First-principles data

We ran DFT-r2SCAN on rhombohedral zirconium monochloride (ZrCl) (space group R-3m) and found that its LSPR quality factor −ε′/ε″ (λ = 633 nm) is 0.00, its R at 633 nm is 33 % and its T_vis (daylight, 10 nm thick film) is 43 %. We ran r2SCAN+rVV10 on tetragonal sodium zinc antimonide (NaZnSb) (space group P4/nmm) and found that its LSPR quality factor −ε′/ε″ (λ = 633 nm) is 0.00, its R at 633 nm is 40 %, its T_vis (daylight, 10 nm thick film) is 31 %, its 633 nm reflectivity contrast between light polarizations is 6 points, its imaginary part of the interband dielectric function averaged over 800–2500 nm is 0.4 and its ⟨σ_abs⟩/V over the 700–1350 nm band for a small sphere in H₂O is 0.3 μm² per μm³. We ran r2SCAN+D4 on trigonal STeTi (space group P3m1) and found that its LSPR quality factor −ε′/ε″ (λ = 633 nm) is 0.00, its R at 633 nm is 36 %, its solar absorptance of a flat surface is 55 % and its T_vis (daylight, 10 nm thick film) is 39 %.